Calculated properties

compound; symmetry; system; method; remark; result
OSY; Cmce; T = 600 K; r2SCAN; -; "cubic forces at classical thermal displacements percent of harmonic 22; four phonon percent of heat carrying phonons scattering 11; tunnelling percent of conductivity 13"
O8W2Zr; Pmn21; -; r2SCAN; signs depend on the cell's orientation; "electrons' part of the Pockels coefficient (r33) 0.93 pm/V; electrons' part of the Pockels coefficient (r23) 0.09 pm/V; electrons' part of the Pockels coefficient (r42) 0.09 pm/V; electrons' part of the Pockels coefficient (r13) 0.12 pm/V; electrons' part of the Pockels coefficient (r51) 0.13 pm/V"
wurtzite CdTe; -; -; HSE06; -; lowest optical phonon at the zone centre (negative if imaginary) 30.34 cm⁻¹
chalcopyrite P2SiZn; I-42d; T = 600 K; r2SCAN; -; "frequency below which heat is carried (50%) 50 cm-1; frequency below which heat is carried (90%) 116 cm-1"
La2O7Zr2; Fd-3m; Ce_La; r²SCAN with HSE06 band edges; -; "unpaired electrons (charge +1) 0.00; unpaired electrons (charge 0) 1; unpaired electrons (charge -2) 1; unpaired electrons (charge -3) 2"
Bi6O12Se; R-3; conduction electrons; r²SCAN + SOC; -; "highest power factor over relaxation time (300 K) 10 ×10¹⁰ W/(m K² s); highest power factor over relaxation time (600 K) 18 ×10¹⁰ W/(m K² s); highest power factor over relaxation time (900 K) 20 ×10¹⁰ W/(m K² s)"
CrO16Sn7; R-3; -; r²SCANh; the magnetic order is undecided; "largest atomic moment 1.81 μB; magnetisation 0.09 T; lead of parallel spins over the best other order 0.0 meV per magnetic atom"
chalcopyrite CuGaTe2; I-42d; -; strained cells' levels (r²SCAN, without spin-orbit coupling); -; holes' deformation potential 2.2 eV
GdNa2O4Y; I-4m2; -; r2SCAN; -; calculated band gap 4.69 eV
CdLi2Rb2Se4Zn; C222; -; r2SCAN; -; "hole mass (harmonic mean over directions) 0.789 m_e; shear modulus (Hill average) 15.63 GPa; Young's modulus (Hill average) 39.20 GPa; highest zone-centre vibration of the computed cell 373.6 cm⁻¹; Poisson's ratio (Hill average) 0.254; longitudinal speed of sound in a polycrystal 3.290 km/s"
FO5Ti3; P-1; -; r²SCAN+U; -; "mean Bader charge (Ti) 2.31 e; mean Bader charge (O) -1.23 e; mean Bader charge (F) -0.79 e"
YGa/GaN(000-1) Schottky contact; -; -; r²SCAN with HSE06 band edges; this method failed its lab check; "electron barrier 0.33 eV; hole barrier 2.82 eV"
Ca2Na2NpO6; C2/m; -; r2SCAN; -; energy of formation -2.86 eV/atom
Ga3NbTi5; P63/mcm; -; r2SCAN; -; "log moment slope with log volume 3.65; hydrostatic bulk modulus 131 GPa"
InSSeY; R3m; -; r²SCAN+rVV10; -; energy of formation -1.55 eV/atom
Zn2SnO4(001) [spinel (100)] covered by PtSe2(0001); -; -; r²SCAN+rVV10; -; shortest distance across 2.44 Å
amorphous 62.3HfO2–19.8Al2O3–18SiO2 (mol%); -; -; r²SCAN+rVV10; a learned potential made the glass; "density 6.715 g/cm³; Young's modulus 140.763 GPa; mean coordination of the cations 5.462; mean bond length 1.976 Å; formation energy -3.445 eV/atom"
BaO3Zn2; Immm; -; r2SCAN; -; "lattice thermal conductivity along a at 300 K by the Boltzmann equation in r2SCAN 4.32 W/(m K); lattice thermal conductivity along b at 300 K by the Boltzmann equation in r2SCAN 4.01 W/(m K); lattice thermal conductivity along c at 300 K by the Boltzmann equation in r2SCAN 3.94 W/(m K); free path beyond which half of the heat is carried at 300 K by the Boltzmann equation in r2SCAN 19.4 nm; mean lattice thermal conductivity with one isotope of each element at 300 K by the Boltzmann equation in r2SCAN 4.11 W/(m K); share of the heat-carrying phonons' scattering that is by four-phonon collisions at 300 K by the Boltzmann equation in r2SCAN 7.7 %"
alphaII-O5PV; -; Mo_V; r²SCAN+rVV10 with HSE06 band edges; further charges may be stable; "zero phonon line (hole capture at charge 0) 2.14 eV; relaxation energy (hole capture at charge 0) 0.66 eV; mean phonon energy (hole capture at charge 0) 111 meV; lower bound on the Huang Rhys factor (hole capture at charge 0) 5.9; classical barrier to nonradiative capture (hole capture at charge 0) 0.82 eV; emission peak if radiative (hole capture at charge 0) 1.47 eV"
amorphous Si36Al32Ti25P7 oxide; -; -; r²SCAN+rVV10; a learned potential made the glass; "Cahill-Pohl minimum thermal conductivity at 300 K 1.1 W/(m K); Cahill-Pohl minimum thermal conductivity at high temperature 1.3 W/(m K); longitudinal speed of sound 6.11 km/s; transverse speed of sound 3.46 km/s"
Li9NS3; Pm-3m; -; r2SCAN; -; distance to the next valence band 0.00 eV
S3Ta; P21/m; T = 300 K; r²SCAN+rVV10; -; "frequency below which heat is carried in 100 nm grains (50%) 55 cm-1; frequency below which heat is carried in 100 nm grains (90%) 227 cm-1"
C5H4N2O5Sr; P21/c; -; r²SCAN+rVV10; -; elastic constant (C46) 5.0 GPa
Ba3O9PaV2; Cm; -; r²SCAN+U; -; volume 14.0 Å³/atom